{"compound": "Ag2BiO3", "space_group": "Pnn2", "method": "HSE06 + SOC", "σ/τ at zero doping and T = 900 K [×10¹⁸ per Ω m s]": 0.00072}
{"compound": "BaIInO6", "space_group": "P312", "method": "r²SCAN", "Ba-projected ⟨ωph⟩ [cm⁻¹]": 93, "In-projected ⟨ωph⟩ [cm⁻¹]": 174, "I-projected ⟨ωph⟩ [cm⁻¹]": 271, "O-projected ⟨ωph⟩ [cm⁻¹]": 442}
{"compound": "MnS6Sc2Zr", "space_group": "R3", "method": "r²SCAN", "average Bader volume per Mn atom [Å^3]": 11.8, "average Bader volume per Sc atom [Å^3]": 10.2, "average Bader volume per Zr atom [Å^3]": 12.6, "average Bader volume per S atom [Å^3]": 27.6}
{"compound": "LaSbS3", "space_group": "Pnma", "method": "r²SCAN", "conduction-band effective mass along b [m₀]": 0.35, "me*[001] [m₀]": 0.90, "electron m* (∥ a) [m₀]": 1.5}
{"compound": "delafossite CuO2Rh", "space_group": "R-3m", "system": "rhodium self-interstitial (Rh_i), in the growth that favours it most", "method": "r²SCAN with HSE06 band edges", "energy of formation for net charge +2 with the electron chemical potential at the VBM [eV]": 1.98, "energy of formation for net charge +1 with the electron chemical potential at the VBM [eV]": 2.47, "energy of formation for net charge 0 with the electron chemical potential at the VBM [eV]": 3.58}
{"compound": "ScSnMoO6", "space_group": "P42nm", "system": "at 300 K", "method": "r²SCAN+U", "lattice thermal conductivity along the a axis [W/mK]": 13, "lattice thermal conductivity along the b axis [W/mK]": 13, "c-axis lattice thermal conductivity [W/mK]": 13}
{"compound": "BiF6Na", "space_group": "R-3", "method": "r²SCAN", "static εr": 4.2}
{"compound": "CoSc5", "space_group": "C2/m", "method": "GGA-PBEsol", "remark": "without LO-TO splitting", "maximum zone-center phonon frequency (no LO-TO splitting) [cm⁻¹]": 246}
{"compound": "LiCo3C", "space_group": "Pm-3m", "system": "double counting: fixed, bands: pbesol, kelvin: 600", "method": "PBEsol+DMFT at 600 K with a fixed double counting, paramagnetic", "gap in the paramagnetic DMFT spectral function [eV]": 0.0, "DMFT quasiparticle mass enhancement m*/mb": 2.65, "Sommerfeld parameter γ per f.u. in dynamical mean-field theory (DMFT) [mJ/(mol K²)]": 72.9, "largest long-lived local moment of the paramagnet along a single axis from dynamical mean-field theory [μB]": 0.66, "largest DMFT instantaneous on-site magnetic moment (z component) [μB]": 1.53}
{"compound": "TlAsBr4", "space_group": "C2/c", "method": "r²SCAN+rVV10", "cell volume per atom [Å³/atom]": 32.4}
{"compound": "Al7BN8", "space_group": "Cm", "system": "Zr on Al's site, site 4b at 0.34 0.24 0.17", "method": "r²SCAN with HSE06 band edges", "emission linewidth at 300 K for hole capture by the 0 charge state [eV]": 0.68}
{"compound": "AsNiZn", "space_group": "P4/nmm", "method": "HSE12s", "calculated E_gap [eV]": 0.00}